crystal & space group & method & remark & result & measured \\
\hline
K$_4$CdAs$_2$ & R$\bar{3}$m & PET-OMAD-S (machine-learned potential) & - & lowest optical phonon at the zone centre (negative if imaginary) 35.14 cm⁻¹; mean linear thermal expansion coefficient at 300 K 32.32 10⁻⁶/K; thermal expansion coefficient across the c axis at 300 K 4.836 10⁻⁶/K; thermal expansion coefficient along the c axis at 300 K 87.28 10⁻⁶/K; mean Grüneisen parameter at 300 K 1.328; heat capacity at constant pressure at 300 K 177.24 J/(mol K) & - \\
TiSiO4 & Cmmm & PBEsol & - & lowest optical phonon at the zone centre (negative if imaginary) 86.84 cm⁻¹; mean linear thermal expansion coefficient at 300 K 5.795 10⁻⁶/K; mean Grüneisen parameter at 300 K 1.437; heat capacity at constant pressure at 300 K 101.34 J/(mol K); entropy at 298.15 K 76.08 J/(mol K) & - \\
InGa2P3 & Imm2 & PBEsol & - & lowest optical phonon at the zone centre (negative if imaginary) 76.29 cm⁻¹; mean linear thermal expansion coefficient at 300 K 4.905 10⁻⁶/K; mean Grüneisen parameter at 300 K 0.678; heat capacity at constant pressure at 300 K 133.08 J/(mol K); entropy at 298.15 K 170.22 J/(mol K) & - \\
CaF2 & Pnma & PBEsol & - & lowest optical phonon at the zone centre (negative if imaginary) 85.89 cm⁻¹; mean linear thermal expansion coefficient at 300 K 19.57 10⁻⁶/K; mean Grüneisen parameter at 300 K 1.567; heat capacity at constant pressure at 300 K 67.47 J/(mol K); entropy at 298.15 K 72.39 J/(mol K) & CaF2 (Fm-3m): linear thermal expansion coefficient 19 10⁻⁶/K (approximate), Grüneisen parameter 1.9 (298 K, from thermal expansion, thermal and elastic data), heat capacity 67.03 J/(mol K); CaF2 (fluorite, Fm-3m): standard entropy 68.87 J/(mol K) (298.15 K) \\
Pb$_4$SSe$_3$ & P4/mmm & PBEsol & - & lowest optical phonon at the zone centre (negative if imaginary) 12.69 cm⁻¹; mean linear thermal expansion coefficient at 300 K 20.18 10⁻⁶/K; thermal expansion coefficient across the c axis at 300 K 17.53 10⁻⁶/K; thermal expansion coefficient along the c axis at 300 K 25.48 10⁻⁶/K; mean Grüneisen parameter at 300 K 2.306; heat capacity at constant pressure at 300 K 204.00 J/(mol K) & - \\
NbIrAl2 & P4/mmm & PBEsol & - & lowest optical phonon at the zone centre (negative if imaginary) 129.9 cm⁻¹; mean linear thermal expansion coefficient at 300 K 7.587 10⁻⁶/K; mean Grüneisen parameter at 300 K 1.697; heat capacity at constant pressure at 300 K 90.80 J/(mol K); entropy at 298.15 K 105.92 J/(mol K) & - \\
Ti$_2$WAl & P4/mmm & r2SCAN & - & lowest optical phonon at the zone centre (negative if imaginary) 188.0 cm⁻¹; mean linear thermal expansion coefficient at 300 K 6.794 10⁻⁶/K; mean Grüneisen parameter at 300 K 1.316; heat capacity at constant pressure at 300 K 92.60 J/(mol K); entropy at 298.15 K 108.44 J/(mol K) & - \\
YCuOTe & P4/nmm & PBEsol & - & lowest optical phonon at the zone centre (negative if imaginary) 60.13 cm⁻¹; mean linear thermal expansion coefficient at 300 K 14.37 10⁻⁶/K; mean Grüneisen parameter at 300 K 1.695; heat capacity at constant pressure at 300 K 92.24 J/(mol K); entropy at 298.15 K 134.60 J/(mol K) & - \\
NaNbSe2 & P63/mmc & PBEsol & - & lowest optical phonon at the zone centre (negative if imaginary) 39.94 cm⁻¹; mean linear thermal expansion coefficient at 300 K 12.68 10⁻⁶/K; thermal expansion coefficient across the c axis at 300 K 9.309 10⁻⁶/K; thermal expansion coefficient along the c axis at 300 K 19.43 10⁻⁶/K; mean Grüneisen parameter at 300 K 1.330; heat capacity at constant pressure at 300 K 94.44 J/(mol K) & - \\
CdAs$_2$ & I4$_1$22 & PBEsol & - & lowest optical phonon at the zone centre (negative if imaginary) 49.95 cm⁻¹; mean linear thermal expansion coefficient at 300 K 7.312 10⁻⁶/K; mean Grüneisen parameter at 300 K 0.599; heat capacity at constant pressure at 300 K 71.70 J/(mol K); entropy at 298.15 K 120.30 J/(mol K) & - \\
α-SnS & - & PBEsol & doubtful: it relaxed to a cell whose proportions differ from the given one's by over 8% & lowest optical phonon at the zone centre (negative if imaginary) 39.49 cm⁻¹; mean linear thermal expansion coefficient at 300 K 14.18 10⁻⁶/K; mean Grüneisen parameter at 300 K 0.903; heat capacity at constant pressure at 300 K 48.08 J/(mol K); entropy at 298.15 K 77.98 J/(mol K) & linear thermal expansion coefficient 14.1 10⁻⁶/K (α, 300 K, average over axes), heat capacity 49.3 J/(mol K) (298 K), standard entropy 77 J/(mol K) (orthorhombic, 298 K) \\
GaAl$_4$As$_4$Sb & Imm2 & PBEsol & - & lowest optical phonon at the zone centre (negative if imaginary) 54.18 cm⁻¹; mean linear thermal expansion coefficient at 300 K 3.632 10⁻⁶/K; mean Grüneisen parameter at 300 K 0.471; heat capacity at constant pressure at 300 K 225.0 J/(mol K); entropy at 298.15 K 307.9 J/(mol K) & - \\